Simulation summary

Crystal; Space group; Functional; Remark; Result
Ti3Cu2P4; P-3m1, No. 164; DFT (r2SCAN); -; total spin moment per formula unit 0.00 μB
Zr2TeSe; P-6m2; optB86b-vdW; -; magnetic moment per formula unit 0.00 μB
Cu2Hg2CdBe3Al2Te10; C2, No. 5; r2SCAN+rVV10; -; total spin moment 0.00 μB per formula unit
Ba3Os2Tc2O12; R-3m, No. 166; DFT (r2SCAN); -; magnetic moment per formula unit 0.00 μB
Au5BO4; P-42m, No. 111; DFT (r2SCAN); -; total spin moment 0.00 μB per formula unit
Ra2OsO6; Fm-3m, No. 225; DFT (r2SCAN); -; magnetic moment per formula unit 0.00 μB
Rb2KRuF6; Fm-3m; TPSS; another spin order may be lower; net moment 1.0 μB/formula unit
ZrMn6GaGe5; P-6m2, No. 187; DFT (LDA); other calculations of this phase find no net moment; total magnetic moment 11.66 μB per formula unit
FeAlNAs; P3m1, No. 156; DFT-PBE; not the ground state; magnetic moment 3.64 μB/formula unit
VCr3Se3S3; P1; GAM; not the ground state; magnetic moment per formula unit 11.0 μB
AlPO4; P21, No. 4; DFT (r2SCAN); -; net moment per formula unit 0.00 μB
β-tridymite SiO2; P63/mmc; DFT (r2SCAN); -; net moment 0.00 μB/formula unit
CaFe4Sb12; Im-3, No. 204; DFT (r2SCAN); other calculations of this phase find no net moment; magnetic moment 2.00 μB/formula unit
BaMgHg2; P4/mmm, No. 123; r2SCAN+rVV10; -; net moment m per formula unit 0.00 μB
BeSnP2; I-42d, No. 122; r2SCAN+rVV10; -; magnetic moment per formula unit 0.00 μB
PbAcTe; I4/mmm; DFT (r2SCAN); -; total spin moment 0.00 μB per formula unit
Ni4GeAs8; I41/a, No. 88; DFT-PBE; -; net moment m per formula unit 0.00 μB
Li3DyS3; P-31m, No. 162; DFT (r2SCAN); 4f moments left out; magnetic moment 0.00 μB per formula unit
RuFe2Ni; P4/mmm; DFT-PBEsol; another spin order may be lower; total magnetic moment 5.13 μB per formula unit
FeCo3S4; I-42m, No. 121; rVV10; another spin order may be lower; net moment 0.70 μB/formula unit
Hf3NbS8; R-3m, No. 166; r2SCAN+rVV10; -; total spin moment 0.00 μB per formula unit
Mg4ZrScFe2Rh8; I4/mmm, No. 139; DFT-PBEsol; another spin order may be lower; total magnetic moment per formula unit 8.28 μB
InNi5; P-62m; WC; another spin order may be lower; total magnetic moment 1.34 μB per formula unit
Zr5Ta3N4; P4mm, No. 99; DFT (r2SCAN); -; net magnetic moment 0.00 μB per formula unit